Computed values

Task: estimate the GFN1-xTB (tight binding) result for Ge2 Si3 (space group Imm2, orthorhombic).
Answer: unit cell volume 457.7 Å³ and number of atoms in the cell 20

Task: estimate the HSE result for Ca4 Cd1 S6 Sr1 (space group C2/m, monoclinic).
Answer: unit cell volume 561.3 Å³ and number of atoms in the cell 24

Q: What does r²SCAN give for Al2 Ta1 Ti1 (space group Pmmm, orthorhombic)?
A: The unit cell volume is 65.11 Å³ and the number of atoms in the cell is 4.

Q: What does MACE-MPA-0 (machine-learned potential) give for Hf1 Mo2 O1 (space group Cmmm, orthorhombic) (remark: doubtful: it relaxed to a cell whose proportions differ from the given one's by over 8%)?
A: The unit cell volume (Z = 2) is 123.7 Å³.

Task: estimate the r²SCAN result for Hf1 O8 Ti1 Zr2 (space group P-4m2, tetragonal).
Answer: unit cell volume 130.7 Å³ and number of formula units Z 1

Q: What does GGA-PBEsol give for C1 Ge2 Pt3 Ti3 (space group I-4m2, tetragonal)?
A: The unit cell volume (Z = 2) is 291.6 Å³.

Q: What does r²SCAN give for InGaAl2Sb4 (space group P-42m)?
A: The unit cell volume is 245.2 Å³ and the number of formula units Z is 1.

Task: estimate the PET-OMat-S+D3(BJ) (machine-learned potential) result for Mg5 P4 Sr1 (space group P-3m1, trigonal).
Answer: unit cell volume 205.7 Å³ and number of atoms in the cell 10

Task: estimate the r²SCAN+rVV10 result for O4 S3 Y4 (space group Amm2, orthorhombic).
Answer: unit cell volume (22 atoms) 367.8 Å³ and volume per atom 16.72 Å³

Q: What does rev-vdW-DF2 give for GeSe (space group Ibam)?
A: The unit cell volume is 389.8 Å³, the number of atoms in the cell is 16 and the volume per atom is 24.36 Å³.

Task: estimate the GGA-PBE result for Cs2 Hg1 I4 (space group P2_1, monoclinic).
Answer: unit cell volume 765.5 Å³ and number of formula units Z 2

Q: What does r²SCAN+rVV10 give for As3 Cd2 Sb1 Si2 (space group P222_1, orthorhombic)?
A: The unit cell volume is 804.2 Å³, the number of formula units Z is 4 and the volume per atom is 25.13 Å³.